DFT results

[HSE06+BSE] double perovskite TaAlSr2O6 in Fm-3m, +2% isotropic strain within the (110) plane: binding energy E_b of the lowest-energy direct exciton = 0.635 eV, RI at 589 nm (incl. excitons) = 2.121
[r2SCAN] tetragonal Sn4ZnRh3La2 in P-4m2: Rh–Sn nearest-neighbor distance = 2.58 angstrom, Zn–Sn nearest-neighbor distance = 2.68 angstrom, La–Sn nearest-neighbor distance = 3.45 angstrom
[HISS] orthorhombic Fe3B in Pnma, +1% isotropic strain within the (010) plane: total magnetic moment per atom = 1.94 μ_B/atom
[HSE06] CeRu2Sb2 in I4/mmm: calculated electronic band gap = 0.00 eV
[r²SCAN+U] triclinic Sr3Ca4PbCo4P8O32 in P1: total magnetic moment per atom = 0.00 μ_B/atom
[r2SCAN] tetragonal Sc4O5 in I4/m: daylight transmittance of a 10 nm film = 84 %, energy width ΔE of the hyperbolic window = 0.00 eV, average interband dielectric loss factor ε″ over the 800–2500 nm band = 5.9
[r2SCAN] tetragonal ZrPbO3 in P4mm (remark: has imaginary modes; without LO-TO splitting): highest optical phonon frequency at Γ = 556 cm⁻¹
[r²SCAN+rVV10] hexagonal Bi2MnHo6 in P-62m (remark: metallic, and in good metals electrons carry most of the heat): K/G = 1.66, longitudinal sound velocity = 3.33 km s⁻¹, v_t = 1.92 km s⁻¹, average speed of sound = 2.14 km s⁻¹, θ_D = 210 K, minimum lattice thermal conductivity = 0.44 W m-1 K-1
[PBEsol+DMFT at 600 K] eta-Mn3N2: share of the density of states projected onto magnetic ions at the poorer gap edge in dynamical mean-field theory (0 if there is no gap or a wide band sets it) = 0.00 %, mean persistent Mn moment (DMFT) = 4.14 μ_B
[vdW-DF-cx] tetragonal Pb3AuPd12 in P4/mmm (remark: doubtful: it includes the strain energy of another functional's geometry): E_form = -0.18 eV/atom
[r2SCAN] tetragonal MgBaO2 in P4/nmm: Mg–O nearest-neighbor distance = 2.03 angstrom, Ba–O nearest-neighbor distance = 2.64 angstrom
[r2SCAN] orthorhombic SnCoMn in Cmcm: average volume per atom = 15.5 A^3/atom
[r²SCAN+rVV10 with HSE06 band edges] vertical cadmium bromide/antimony triiodide heterostructure of monolayers (remark: this method failed a lab check: barrier for holes): E_v(SbI3) - E_v(CdBr2) = 1.46 eV
[PET-OMAD-S (machine-learned potential)] tetragonal Pd6MoMg in P4/mmm: average volume per atom = 14.7 A^3/atom
[r2SCAN] cubic Pd6FeSc in Fm-3m: scandium 3d density of states at the Fermi energy per eV per scandium atom = 0.32, iron 3d density of states at the Fermi energy per eV per iron atom = 0.32, palladium 4d density of states at the Fermi energy per eV per palladium atom = 0.40
[r²SCAN+rVV10] Sn2P2S6 in Pc, at 300 K: cubic anharmonic force as a percentage of the harmonic force at classical thermal displacements = 16, percentage share of four-phonon interactions in the scattering of heat-conducting phonons = 19, coherences' conductivity κ_C as a percentage of total lattice thermal conductivity = 28
[r2SCAN] tetragonal Al2ZnTi9 in P4/mmm: logarithmic derivative of the magnetic moment with respect to volume = 4.98, incompressibility K = 108 GPa
[r²SCAN+rVV10] Ca12P6N in R-3: ⟨V_Bader⟩(Ca) = 16.3 Å3, ⟨V_Bader⟩(P) = 47.0 Å3, ⟨V_Bader⟩(N) = 27.7 Å3
[r²SCAN+rVV10] monoclinic SnGeI4 in P2/m: E_above_hull = 7 meV atom⁻¹, crystal binding energy relative to isolated atoms = 2.63 eV/atom, density = 5.08 g/cm3, formation energy per atom including spin-orbit coupling = -0.392 eV/atom
[r2SCAN] hexagonal ZnPdZr in P63/mmc: Pd–Zn nearest-neighbor distance = 2.61 angstrom, minimum Zr–Zr interatomic distance = 2.81 angstrom
[r2SCAN] tetragonal SnGa4Pt3Sr2 in P-4m2: N(E_F) including spin-orbit coupling = 0.46 per eV per atom
[r²SCAN with HSE06 band edges] orthorhombic AlGaZnO4 in Imma, V_Zn center: number of unpaired electrons (q = -1) = 1, number of unpaired electrons (q = -2) = 0.00
[r2SCAN] orthorhombic Sn2Y5Si2 in Cmce: real dielectric function ε_1(633 nm) = 2.6, imaginary dielectric function ε_2(633 nm) = 14
[r2SCAN] Pd3In2Se2 in R-3m: imaginary part of the dielectric constant due to interband transitions at 0.5 eV = 80, imaginary part of the dielectric constant due to interband transitions at 0.75 eV = 35, imaginary part of the dielectric constant due to interband transitions at 1 eV = 23, imaginary part of the dielectric constant due to interband transitions at 1.25 eV = 15, imaginary part of the dielectric constant due to interband transitions at 1.5 eV = 13, imaginary part of the dielectric constant due to interband transitions at 2 eV = 12